Compound; Space group; Functional; Remark; Total magnetic moment per formula unit [μB]
RhSbS3; Pnma; HSE06+D3; -; 0.00
Ni2Eu5B6; R-3m; PBE+U; another spin order may be lower; 36.82
TiCu2Na4GeO8; P-1; r2SCAN+U; the magnetic order is undecided; 2.00
RhMg3; Cmcm; r²SCAN; -; 0.00
Zn4ZrLi3; I-42d; r²SCAN; -; 0.00
Al4Ga2FeLa; P4/mmm; GGA-PBEsol; -; 0.00
Au2Mn; I4/mmm; r2SCAN+rVV10; -; 4.20
GeTe; P63mc; r2SCAN+D4; -; 0.00
Ta3Mo3C; P4/nmm; r²SCAN; -; 0.00
IrSr3O6; P-31c; r²SCAN; -; 0.00
In4MgSc3; I4/mmm; r²SCAN; -; 0.98
Sn3Ir3Sc2; P63/mcm; GGA-PBE; -; 0.00